Simulation summary

Within r2SCAN, ordered ZnSe0.2S0.8 (I-4m2) (at T = 600 K) is found to have a lattice thermal conductivity (a) of 8.4 W/(m K), a lattice thermal conductivity (b) of 8.4 W/(m K) and a lattice thermal conductivity (c) of 6.6 W/(m K).
GaN (11-20) (P6_3mc)/TiO2 (112) (I4_1/amd) was studied in r2SCAN+rVV10 with HSE06 band edges, where its valence offset (film less substrate) equals 1.26 eV and its conduction offset (film less substrate) equals 0.863 eV. In experiments on the interface of GaN with TiO2, the valence band offset is 0.09 eV (GaN's edge is the higher, oxidised Ti film, XPS) and the conduction band offset is 0.34 eV (GaN's edge is the higher, oxidised Ti film, XPS).
A neutral N vacancy in LaZn3N3 (P63/mmc) (N-rich) was studied in r2SCAN, where its formation energy equals 1.9 eV.
Within PET-MAD-S 1.6 (machine-learned potential), SnSi4GeC4 (Cm) is found to have a bulk modulus of 163 GPa.
Within r2SCAN+rVV10, MnPt (110) (P4/mmm) on top of GaS (0001) (P6_3/mmc) (remark: this method failed a lab check: work of separation) is found to have a work of separation of 0.73 J/m².
Within HSE06, ordered RbMg0.5Hg1.5F6 (R-3m) is found to have a calculated gap of one spin of 4.77 eV.
Sc3CuSi3 (C2/m) was studied in r2SCAN, where its elastic constant (C11) equals 216 GPa, its elastic constant (C12) equals 67.4 GPa, its elastic constant (C13) equals 49.8 GPa, its elastic constant (C22) equals 201 GPa, its elastic constant (C23) equals 70.3 GPa and its elastic constant (C33) equals 219 GPa.
La3Sb2P (Fddd) was studied in r2SCAN+rVV10, where its formation energy equals -1.6 eV/atom.
Nb2Ir3 (Immm) was studied in HSE06 (remark: without LO-TO splitting), where its highest zone-center phonon frequency equals 253 cm-1.
Y3IrPtAgIn3 (P-6) was studied in r2SCAN, where its colour CIELAB (L*) equals 78, its colour CIELAB (a*) equals -1, its colour CIELAB (b*) equals 4 and its colour CIELAB (C*) equals 4.
C8H12Cl2N2O2 (P-1) was studied in r2SCAN+rVV10, where its hole mass (along a) equals 2.2 m_e.
Within r2SCAN, LaPd4As2 (P42/mnm) is found to have a plasma frequency of 3.67 eV, a rms Fermi velocity of 4.05 ×10⁵ m/s, a resistivity times mean free path of 16.0 ×10⁻¹⁶ Ω m², a lowest plasma frequency of 3.01 eV, a highest plasma frequency of 4.72 eV and a resistivity times mean free path along best axis of 10.2 ×10⁻¹⁶ Ω m².